Crystal	Method	Net magnetic moment [μB per formula unit]
γ′-Ni3Al	DFT (r2SCAN)	0.91